Simulation summary

Hf6CrTe2 [P-62m, #189]; r2SCAN; magnitude of ms(Cr) with SOC 2.16 μ_B
In2AlMoO6 [R3, #146]; r²SCAN+U; average electron effective mass 0.34 m₀
YNbO2(TeO3)2 [Cmce]; r2SCAN; ΔE_hull 0.0 meV per atom; cohesive energy 5.43 eV atom⁻¹; crystallographic density Dx 5.60 g cm⁻³; ΔEf with SOC -2.265 eV atom⁻¹
MnIn2SeS3 [P1, #1]; r²SCAN+rVV10; electron DOS effective mass 0.28 m₀; conduction-band effective DOS at 300 K 3.7e+18 cm^-3; energy distance to the next-lowest conduction band with the same spin orientation 0.78 eV; hole effective mass mp* 1.6 m₀; density-of-states mass md* for holes 2.5 m₀; Nv at 300 K 9.9e+19 cm^-3
Mg2Sn3O8 [C2/m]; r2SCAN; one-dimensional rms displacement of Mg atoms at 298 K 0.081 Å; one-dimensional rms displacement of Sn atoms at 298 K 0.065 Å; one-dimensional rms displacement of O atoms at 298 K 0.077 Å
RhPtSb6 [C2/m, #12], Sb-121 Mossbauer data; r²SCAN+rVV10; mean isomer shift δ with respect to InSb -0.96 mm/s
ordered Hf0.5Zr0.5O2 [Pc, #7], substitutional La impurity at the Hf site next to a substitutional Sc impurity at the Hf site (LaHf–ScHf), modeled as an ordered alloy; HSE06; pairing energy (Fermi energy at mid-gap, isolated defects minus complex) -0.09 eV; pairing energy (Fermi energy at the conduction band edge, isolated defects minus complex) -0.09 eV
Cu2TaF8 [P-3m1, #164]; r²SCAN+U; dip position in the reflection spectrum 640 nm; reflectance at the dip 4 %
InAlN2 [I-42d], Al vacancy; HSE06; (-/0) charge transition level above the VBM 2.05 eV; (-/0) charge transition level below the CBM 0.49 eV; (2-/-) charge transition level above the VBM 2.12 eV; (2-/-) charge transition level below the CBM 0.41 eV
BaAg2In6 [P4/mmm]; r2SCAN; volume-normalized absorption cross section of a small nanosphere in water (400–700 nm) 9.1 μm²/μm³; volume-normalized absorption cross section of a small nanosphere in water (700–1350 nm) 2.4 μm²/μm³
Ba2CaF6 [Immm, #71], substitutional O impurity at the F site (OF), 8l site at (0, 0.23, 0.15), under the defect's most favorable growth conditions; r²SCAN with HSE06 band edges; defect formation energy at the valence band maximum (q = +3) -1.60 eV; defect formation energy at the valence band maximum (q = +2) -1.52 eV; defect formation energy at the valence band maximum (q = +1) -0.65 eV; defect formation energy at the valence band maximum (q = 0) 1.57 eV; defect formation energy at the valence band maximum (q = -1) 5.64 eV
TaCoRh2 [P4/mmm, #123]; r2SCAN; absolute value of the nuclear quadrupole coupling constant of cobalt 43.0 MHz; maximum cobalt nuclear quadrupole resonance (NQR) frequency 9.21 MHz; rhodium electric field gradient (Vzz) -5.30 ×10²¹ V/m²; EFG asymmetry parameter η at the Rh site 0.88